Computed values

1. Na2MgHg (space group P63/mmc): DFT-LDA unit cell volume 197.2 Å³, number of formula units Z 2
2. silicon(IV) oxide (space group P2$_{1}$2$_{1}$2$_{1}$): r²SCAN cell volume V 172.6 Å³, number of atoms in the cell 12
3. rock-salt calcium monoselenide: GGA-PBEsol unit cell volume (Z = 4) 202.8 Å³
4. TlCu$_{27}$I$_{28}$ (space group P3): r²SCAN+rVV10 unit-cell volume (Z = 1) 1536 Å³, volume per atom 27.42 Å³
5. Li$_{2}$VCl$_{4}$ (space group Imma): r²SCAN+U+rVV10 volume of the conventional unit cell 550.2 Å³, number of atoms in the cell 28, volume per atom 19.65 Å³
6. Zn$_{6}$Se$_{2}$Te$_{3}$S (space group C2): r²SCAN unit-cell volume 511.2 Å³, number of atoms in the cell 24
7. BaCaZnP$_{2}$ (space group Cmc2$_{1}$): r²SCAN unit cell volume (Z = 4) 497.4 Å³, volume per atom 24.87 Å³
8. Pd$_{6}$CuZn$_{2}$Tl (space group P4/nmm): r²SCAN cell volume V (Z = 2) 296.2 Å³
9. KBiSe2 (space group R-3m): revPBE unit cell volume (hexagonal axes, Z = 3) 390.2 Å³
10. CsK5P2 (space group P3m1): HSE unit cell volume 298.0 Å³, number of formula units Z 1, volume per atom 37.25 Å³
11. KAgRuCl$_{6}$ (space group P312): GGA-PBEsol cell volume (Z = 1) 247.2 Å³
12. Cs$_{2}$CdGeS$_{4}$ (space group I$\bar{4}$): HSE unit cell volume (Z = 2) 498.1 Å³
13. LaBi$_{3}$ (space group Pm$\bar{3}$m): PET-OMAD-S (machine-learned potential) volume of the unit cell (Z = 1) 122.2 Å³, volume per atom 30.55 Å³
14. Zr4CuAl (space group I422): r²SCAN conventional cell volume (Z = 2) 239.2 Å³
15. TiRu$_{4}$Ge$_{3}$ (space group Pmmm): GGA-PBEsol unit cell volume (Z = 1) 108.8 Å³, volume per atom 13.60 Å³
16. AuSn$_{2}$Bi (space group P2$_{1}$/m): PET-OMat-S (machine-learned potential) volume of the conventional unit cell 210.2 Å³, number of atoms in the cell 8